Formula; Symmetry; Functional; Result
Ta₂BiLaO₈; P1; r²SCAN, static, by perturbation theory; "powder's static d 4.45 pm/V; largest static d for like polarisations 7.60 pm/V"
orthorhombic MgSiN2; Pna21; r²SCAN, static, by perturbation theory; "powder's static d 0.99 pm/V; static d for like polarisations in the best direction 1.54 pm/V"
BaSrTe2S6; R3; r²SCAN, static, by perturbation theory; "powder's static d 64.97 pm/V; largest static d for like polarisations 83.87 pm/V"
WBi₂O₆; Aea2; r²SCAN, static, by perturbation theory; "powder's static d 7.25 pm/V; static d for like polarisations in the best direction 9.90 pm/V"
KVO₄H₂; Fdd2; r²SCAN, static, by perturbation theory; "powder's static d 2.02 pm/V; static d for like polarisations in the best direction 3.59 pm/V"